[PBEsol+DMFT] IrNi3 in Imm2: γ = 35.992 mJ/(mol K²)
[PBEsol+DMFT] CuV2Se4 in C2/m: γ = 27.510 mJ/(mol K²)
[PBEsol+DMFT] WFe2AuN in P4/mmm, on the lattice of CrFe2AuN: γ = 38.350 mJ/(mol K²)
[PBEsol+DMFT] CoPd2Zn in P4mm, +0.75% biaxial strain in the (001) plane: γ = 57.04 mJ/(mol K²)
[PBEsol+DMFT] HfNbPtS6 in P3m1, biaxial ε∥ = -3%, (0001) plane: γ = 5.931 mJ/(mol K²)
[PBEsol+DMFT] TiTa2CN2 in P3m1, with the lattice vectors of TiW2CN2: γ = 12.306 mJ/(mol K²)
[PBEsol+DMFT] Ti2Cu3Ru in Cmmm: γ = 15.798 mJ/(mol K²)
[PBEsol+DMFT] La3LuCo4Sn2 in Amm2, P = 4.5 GPa: γ = 31.04 mJ/(mol K²)
[PBEsol+DMFT] CaYCo2Al in Imm2: γ = 13.785 mJ/(mol K²)
[PBEsol+DMFT] Nb3In in P63/mmc: γ = 12.572 mJ/(mol K²)
[PBEsol+DMFT] CrCo2(010) slab in Cmcm, t_film = 12.8 Å: γ = 22.329 mJ/(mol K²)
[PBEsol+DMFT] LaCoGeN in P4/nmm: γ = 4.928 mJ/(mol K²)
[PBEsol+DMFT] VW4Ge3 in I4/mcm, biaxial ε∥ = -1.5%, (001) plane: γ = 11.184 mJ/(mol K²)
[PBEsol+DMFT] V4B2SnGe in P-6m2: γ = 16.792 mJ/(mol K²)
[PBEsol+DMFT] Ta3Ti2CN4 in P3m1: γ = 21.19 mJ/(mol K²)
[PBEsol+DMFT] Ti2RuFe2IrGa2 in P-4m2: γ = 22.632 mJ/(mol K²)